Within r2SCAN+D4, BiHgO2I (Pbcn) is found to have a net magnetic moment of 0.00 μB/formula unit.
Ta2O3I4 (I4132) was studied in r²SCAN, where its total magnetic moment equals 0.00 μB/formula unit.